crystal; space group; system; theory; remark; result
beta-silicon nitride; #176; As interstitial defect; r2SCAN with HSE06 band edges; further charges may be stable; FWHM at 300 K of the luminescence from electron capture by a centre of charge +1 0.69 eV
In2Pt3; #62; -; r2SCAN meta-GGA; -; "density ρ 14.69 g cm⁻³; ΔE vs. competing phases 31 meV atom⁻¹; atomisation energy per atom 4.92 eV per atom; density of states at the Fermi level 0.29 per eV per atom"
Zn9Co2La; #141; -; r2SCAN meta-GGA; -; Fermi-level density of states 0.44 per eV per atom
Rh3NiGe; #63; -; r2SCAN meta-GGA; -; "principal component of the electric field gradient at the nickel site 0.33 ×10²¹ V/m²; η of the EFG at Ni 0.97; magnitude of e²qQ/h at the Ni site 1.30 MHz; Ni NQR frequency ν_NQR (highest line) 0.743 MHz; principal component of the electric field gradient at the germanium site -2.15 ×10²¹ V/m²; η of the EFG at Ge 0.98"
tristrontium aluminate; #139; -; r2SCAN meta-GGA; -; bulk elastic modulus 134 GPa
Al2SrH2; #164; -; r2SCAN meta-GGA; -; "volume-normalized absorption cross section of a small nanosphere in water (400–700 nm) 11 μm²/μm³; volume-normalized absorption cross section of a small nanosphere in water (700–1350 nm) 2.1 μm²/μm³"
WSSe monolayer (S side down) supported on Pt(100); -; -; r2SCAN+rVV10; -; "rigid work of separation 1.494 J/m²; vertical separation d_z at the interface 2.259 angstrom; WF of the contact 5.826 eV; change in vacuum level upon adsorption of the 2D material -1.637 eV"
HfBa2O4; #55; -; HSE06 hybrid DFT; -; "electronic dielectric constant 3.82; index of refraction 1.96; refractive index anisotropy (Δn) 0.057; reflectivity below the band gap 0.105; electronic polarisability 13.6 Å³ per formula unit"
CuCo3N; #221; -; r2SCAN meta-GGA; -; net magnetic moment μ 1.0 μB per atom
4H-silicon carbide; #186; P substitutional on C complexed with a Sc substitutional on Si; HSE06 hybrid DFT; -; "complex binding energy (positive if bound) for (P_C–Sc_Si)⁺¹ from P_C⁺¹ + Sc_Si⁰ 0.43 eV; complex binding energy (positive if bound) for (P_C–Sc_Si)⁰ from P_C⁺¹ + Sc_Si⁻¹ 0.60 eV"
La4Ir6O19; I23; (110) surface; r2SCAN meta-GGA; -; surface formation energy 1.4 J/m²
SmSI-type hafnium nitride chloride; -; -; r2SCAN+rVV10; -; "modulus of rigidity 27.3 GPa; tensile modulus 71.0 GPa; Poisson's ratio 0.30; density ρ 7.46 g cm⁻³; bulk modulus 41.2 GPa; universal anisotropy index A^U 4.8"
InAuCa (210) surface; #62; outermost layer Au, subsurface Ca; r2SCAN meta-GGA; -; surface formation energy 0.7 J/m²
LaPt2 on AlN(0001); -; -; r2SCAN with HSE06 band edges; this method failed its lab check; "Schottky barrier Φ_n 2.52 eV; Schottky barrier Φ_p 3.09 eV"
defect chalcopyrite zinc aluminum selenide; -; Sm substitutional on Zn, in the growth that favours it most; r2SCAN with HSE06 band edges; -; formation energy for E_F in the middle of the band gap 1.18 eV
polar orthorhombic hafnia; #29; Ca substitutional on Hf; DD-RSH-CAM; further charges may be stable; "(0/−2) defect level above the top of the valence band 1.79 eV; (0/−2) defect level below the bottom of the conduction band 5.39 eV"
cubic perovskite potassium manganese trifluoride; -; -; rVV10; in its own antiferromagnetic order; net magnetic moment μ 0.0 μB per atom
In7Pd3 (110) surface; #229; outermost layer In, subsurface Pd and, on the other side, outermost layer Pd, subsurface In; r2SCAN meta-GGA; -; "average surface energy of the two slab faces 0.92 J/m²; isotropic part of the mean tensile surface stress 0.3 N/m"
SnMg2SiP4; #82; Mg 2p core-level photoemission, reference: magnesium, in space group 194; r2SCAN meta-GGA; -; "core-level binding energy referenced to the VBM 48.99 eV; chemical shift of the core level -0.51 eV; initial-state contribution to the core-level shift -1.45 eV; BE shift due to core-hole screening 0.94 eV"
Pd3BaSi2; #191; -; r2SCAN meta-GGA; -; "ħω_p (intraband, unscreened) 4.28 eV; unscreened plasma energy (minimum over polarisation directions) 3.80 eV; lowest plasmon energy 11.35 eV; quasi-static Q_LSPR (−ε_1/ε_2) at 633 nm 0.48; solar absorptance of an opaque sample 45 %; fraction of daylight transmitted by a 10-nm-thick film 45 %"
RuYSi; #62; -; GGA-PBEsol; -; computed E_gap 0.0 eV
molybdenum disulphide; #194; -; evGW0 from r2SCAN; -; smallest direct gap from eigenvalue self-consistent GW0 2.20 eV
Ga2Cd2S5; #164; on the lattice of Mg2Ga2S5; BEEF-vdW; -; computed E_gap 0.6 eV
inverse spinel nickel cobaltite; #74; -; r2SCAN meta-GGA; -; bulk elastic modulus 221 GPa